Calculated properties

At the r²SCAN+rVV10 level, WHfTeS3 in Cm shows a cell volume of 267.4 Å³ and a number of formula units Z of 2. At the PET-MAD-S 1.6+D3(BJ) (machine-learned potential) level, the potassium lithium sulfide K5LiS3 in P-62m shows a unit cell volume (9 atoms) of 273.1 Å³. At the rev-vdW-DF2 level, TlGaSeTe in R3m shows a cell volume (hexagonal axes) of 367.5 Å³, a number of atoms in the cell of 12 and a volume per atom of 30.63 Å³. At the GGA-PBE level, Ge2SiN4 in R3m shows a unit cell volume (hexagonal axes) of 404.4 Å³ and a number of formula units Z of 6. According to r²SCAN, the zirconium gallium germanide Zr4GaGe7 in I-4m2 has a cell volume (Z = 2) of 435.1 Å³. At the r²SCAN+rVV10 level, Pd5As2Se8 in C2/c shows a unit cell volume of 1294 Å³ and a number of atoms in the cell of 60. At the HSE level, the sodium lithium antimonide NaLi2Sb in Fm-3m shows a unit-cell volume (Z = 4) of 313.0 Å³ and a volume per atom of 19.56 Å³. According to LDA, the niobium carbide Nb3C2 in P4/mbm has a unit cell volume of 115.5 Å³ and a number of atoms in the cell of 10. At the r²SCAN+rVV10 level, the cadmium indium telluride Cd2In2Te5 in P2_1 shows a cell volume V of 630.4 Å³ and a number of atoms in the cell of 18. According to r²SCAN, the hafnium iron silicide Hf3FeSi3 in C2/m has a cell volume (Z = 4) of 448.3 Å³. According to r²SCAN, the zirconium telluride ZrTe in I4_1md (remark: doubtful) has a conventional cell volume of 194.6 Å³ and a number of formula units Z of 4. At the vdW-DF-cx level, Bi2Ge3Te6 in R3m shows a unit-cell volume (hexagonal axes, 33 atoms) of 980.4 Å³. According to r²SCAN, FeCoPd4Ni5 in Cm has a unit-cell volume of 273.2 Å³, a number of atoms in the cell of 22 and a volume per atom of 12.42 Å³. According to vdW-DF2, the calcium tantalum oxide CaTa2O6 in C2/m has a volume of the unit cell (Z = 2) of 263.8 Å³. According to r²SCAN, YB2C2 in P4/mbm has a unit-cell volume of 101.9 Å³ and a number of formula units Z of 2. At the r²SCAN level, the barium tin oxide BaSn2O5 in C2/m shows a cell volume V (112 atoms) of 1584 Å³. According to r²SCAN, Ca3B2N4 in C2/m has a unit-cell volume of 249.5 Å³ and a number of atoms in the cell of 18. At the r²SCAN+rVV10 level, Na2GeB6Bi in P-3m1 shows a unit cell volume (Z = 2) of 304.0 Å³. At the GGA-PBE level, AgNiAu2Sn2 in Cmcm shows a unit-cell volume (Z = 4) of 475.3 Å³. According to GGA-PBEsol, GeSn2Te3 in P-3m1 has a unit cell volume of 175.3 Å³ and a number of formula units Z of 1. At the r²SCAN+D3(BJ)-ATM level, BaSnSb2O8 in P-3m1 shows a unit cell volume of 210.9 Å³ and a number of formula units Z of 1. According to PET-OMat-S (machine-learned potential), NaMg2AlSeS3 in Cm has a cell volume V (Z = 2) of 385.7 Å³ and a volume per atom of 24.11 Å³. According to rVV10, TaO2 in P-3m1 has a unit cell volume (Z = 1) of 38.32 Å³ and a volume per atom of 12.77 Å³. At the r²SCAN level, Ti4GaS8 in F-43m shows a unit cell volume (Z = 4) of 991.4 Å³. According to GGA-PBE, ZnSnO3 in C2/m has a cell volume (Z = 4) of 255.8 Å³. At the r²SCAN level, TiNbTa4Ni2Al16 in Fmm2 shows a unit cell volume of 1472 Å³ and a number of formula units Z of 4. According to LDA, TaSiGe in P3_112 has a unit cell volume of 133.5 Å³ and a number of atoms in the cell of 9. According to r²SCAN+SOC, intermetallic PtAu2Cu9 in P-3m1 has a conventional cell volume of 153.5 Å³ and a number of atoms in the cell of 12. According to SevenNet-0 (machine-learned potential), In6WO12 in R-3 has a cell volume (hexagonal axes) of 735.3 Å³, a number of formula units Z of 3 and a volume per atom of 12.90 Å³. At the GFN1-xTB (tight binding) level, Ga2Al3P5 in I-4m2 shows a unit cell volume (20 atoms) of 436.6 Å³. According to LDA, TiGeSi in Fdd2 has a conventional cell volume of 344.0 Å³, a number of formula units Z of 8 and a volume per atom of 14.33 Å³. At the r²SCAN level, intermetallic Ca3IrIn in Fmmm shows a volume of the unit cell of 1066 Å³, a number of atoms in the cell of 40 and a volume per atom of 26.66 Å³.